We ran HSE on trithallium lead pentabromide (No. 19) and found that its calculated min. direct gap is 3.69 eV, its bandgap calculated with spin–orbit coupling (SOC) is 3.12 eV and its calculated min. direct gap (incl. SOC) is 3.12 eV.
We ran HSE on Na2SnTeO6 (P-31c) and found that its calculated min. direct gap is 4.36 eV, its bandgap calculated with spin–orbit coupling (SOC) is 4.28 eV and its calculated min. direct gap (incl. SOC) is 4.36 eV.